## Sr2EuSbO6 (P21/c)
r²SCAN and HSE06 results
strongest infrared line: 351 cm-1
strongest infrared line's intensity: 1021 km/mol
total infrared intensity: 7961 km/mol
highest polar longitudinal frequency: 706 cm-1